Calculated properties

Ni3Mo2O8(TeO3) [C2/m], at 300 K by r2SCAN+U -> lattice thermal conductivity within one 100 nm grain (a) 3.4 W/(m K), lattice thermal conductivity within one 100 nm grain (b) 3.5 W/(m K), lattice thermal conductivity within one 100 nm grain (c) 2.5 W/(m K)
orthorhombic zinc hydroxyfluoride (Zn(OH)F) [No. 62], 300 K by r²SCAN -> lattice thermal conductivity within one 100 nm grain (a) 2.9 W/(m K), lattice thermal conductivity within one 100 nm grain (b) 4.5 W/(m K), lattice thermal conductivity within one 100 nm grain (c) 2.2 W/(m K)
orthorhombic tetraindium triselenide (In4Se3) [No. 58], 300 K by r2SCAN+rVV10 -> lattice thermal conductivity within one 100 nm grain (a) 0.47 W/(m K), lattice thermal conductivity within one 100 nm grain (b) 0.44 W/(m K), lattice thermal conductivity within one 100 nm grain (c) 0.92 W/(m K)
CaAsP [Pm], at 300 K by r²SCAN -> lattice thermal conductivity within one 100 nm grain (a) 1.8 W/(m K), lattice thermal conductivity within one 100 nm grain (b) 5.5 W/(m K), lattice thermal conductivity within one 100 nm grain (c) 1.5 W/(m K)
rhombohedral magnesium iridium oxide Mg3IrO6 [No. 148], 300 K by r²SCAN -> lattice thermal conductivity within one 100 nm grain (a) 3.9 W/(m K), lattice thermal conductivity within one 100 nm grain (b) 3.9 W/(m K), lattice thermal conductivity within one 100 nm grain (c) 3.5 W/(m K)
alpha-VO(TeO3), 600 K by r2SCAN+U -> lattice thermal conductivity within one 100 nm grain (a) 3.0 W/(m K), lattice thermal conductivity within one 100 nm grain (b) 2.6 W/(m K), lattice thermal conductivity within one 100 nm grain (c) 2.9 W/(m K)
tetragonal cesium gadolinium telluride CsGdTe4 [No. 125], 300 K by r2SCAN+rVV10 -> lattice thermal conductivity within one 100 nm grain (a) 1.0 W/(m K), lattice thermal conductivity within one 100 nm grain (b) 1.0 W/(m K), lattice thermal conductivity within one 100 nm grain (c) 0.44 W/(m K)
monoclinic potassium chromium sulfide KCr3S5 [No. 12], 300 K by r²SCAN -> lattice thermal conductivity within one 100 nm grain (a) 1.6 W/(m K), lattice thermal conductivity within one 100 nm grain (b) 8.4 W/(m K), lattice thermal conductivity within one 100 nm grain (c) 2.8 W/(m K)